Cs2WBr4F2 (space group C2/m)
functional: r2SCAN+U+rVV10
electron effective mass along a: 12 m_0
b-axis electron effective mass: 30 m_0

NaB3O3(OH)4 (space group C2/c)
functional: r2SCAN meta-GGA
electron effective mass in a direction tilted 4 degrees from the perpendicular to the ab plane: 0.51 m_0
b-axis electron effective mass: 0.61 m_0
electron effective mass m_e* at 4° from a: 0.64 m_0

weberite-type Sm3TaO7 (space group C2221)
functional: r2SCAN meta-GGA
effective electron mass in the c direction: 0.84 m_0
b-axis electron effective mass: 2.1 m_0
electron effective mass along a: 3.7 m_0

LaZn3P3 (space group P63/m)
functional: r2SCAN meta-GGA
effective mass of electrons in the (001) plane: 0.49 m_0
effective electron mass in the c direction: 0.41 m_0

lithium iodate (LiIO3) (space group Pna21)
functional: r2SCAN meta-GGA
b-axis electron effective mass: 0.91 m_0
effective electron mass in the c direction: 1.3 m_0
electron effective mass along a: 3.1 m_0

Ba3Sr3Sb2P4 (space group P-62m)
functional: r2SCAN+rVV10
effective mass of electrons in the (001) plane: 4.4 m_0
effective electron mass in the c direction: 0.086 m_0

Pb2GeF8 (space group C2/m)
functional: r2SCAN meta-GGA
b-axis electron effective mass: 0.44 m_0
electron effective mass in a direction tilted 3 degrees from the perpendicular to the ab plane: 1.3 m_0
electron effective mass m_e* at 3° from a: 2.8 m_0

CsBiUO6 (space group Imma)
functional: r2SCAN meta-GGA
electron effective mass along a: 1.6 m_0
b-axis electron effective mass: 1.7 m_0
effective electron mass in the c direction: 1.8 m_0

Rb2CuPu3O12 (space group P-1)
functional: r2SCAN meta-GGA
electron effective mass m_e* at 13° from a: 1.8 m_0
effective mass m_n* for electrons 23° away from [1−1−1]: 3.4 m_0
electron effective mass in a direction tilted 15 degrees from the perpendicular to the ab plane: 6.2 m_0

SrBeHf2N4 (space group Cmcm)
functional: r2SCAN meta-GGA
electron effective mass along a: 0.20 m_0
b-axis electron effective mass: 0.48 m_0
effective electron mass in the c direction: 0.75 m_0

rubidium hexafluorobismuthate (RbBiF6) (space group P42/mcm)
functional: r2SCAN meta-GGA
effective mass of electrons in the (001) plane: 1.5 m_0
effective electron mass in the c direction: 1.8 m_0

Rb3NaIrO4 (space group C2/c)
functional: r2SCAN meta-GGA
electron mass in a direction 12° away from the perpendicular to the b–c plane: 24 m_0
b-axis electron effective mass: 26 m_0
conduction-band effective mass at 12° from the c axis: 47 m_0

BaV(BF4)F6 (space group Pnma)
functional: r2SCAN meta-GGA
b-axis electron effective mass: 27 m_0
electron effective mass along a: 44 m_0

Ce2(CN2)N2 (space group P-3m1)
functional: r2SCAN meta-GGA
effective mass of electrons in the (001) plane: 48 m_0

KAg2AsCl6 (space group R3)
functional: r2SCAN+rVV10
effective mass of electrons in the (001) plane: 1.3 m_0
effective electron mass in the c direction: 3.5 m_0

MgCoF6 (space group P-31c)
functional: r2SCAN+U
effective mass of electrons in the (001) plane: 32 m_0

CsZn2UCl8 (space group R-3)
functional: r2SCAN+U
effective mass of electrons in the (001) plane: 1.7 m_0
effective electron mass in the c direction: 23 m_0

C6H12MnO14P2 (space group P-1)
functional: r2SCAN+U+rVV10
effective mass m_n* for electrons 21° away from [1−10]: 1.5 m_0
effective mass m_n* for electrons 19° away from [110]: 6.7 m_0

Cs2CrVS4 (space group Fddd)
functional: r2SCAN+rVV10
b-axis electron effective mass: 4.4 m_0
electron effective mass along a: 4.5 m_0
effective electron mass in the c direction: 6.9 m_0

CdBeTe2 (space group Pmn21)
functional: r2SCAN+rVV10
b-axis electron effective mass: 0.19 m_0
electron effective mass along a: 0.55 m_0
effective electron mass in the c direction: 1.3 m_0

C12H10N2S2Sn (space group P-1)
functional: r2SCAN+rVV10
electron effective mass m_e* at 3° from a: 2.3 m_0
conduction-band effective mass at 22° from the c axis: 10 m_0
electron effective mass at 4° from the normal to the ac plane: 32 m_0

dysprosia (Dy2O3) (space group R-3c)
functional: r2SCAN meta-GGA
effective mass of electrons in the (001) plane: 0.53 m_0
effective electron mass in the c direction: 0.40 m_0

vanadium dioxide(M1) (space group P21/c)
functional: r2SCAN+U
b-axis electron effective mass: 0.78 m_0
electron effective mass m_e* at 2° from a: 1.2 m_0
electron effective mass in a direction tilted 2 degrees from the perpendicular to the ab plane: 2.2 m_0

KPuSn2Br8 (space group P2/m)
functional: r2SCAN+rVV10
effective mass m_n* for electrons 2° away from [101]: 4.3 m_0
effective mass m_n* for electrons 4° away from [10−1]: 28 m_0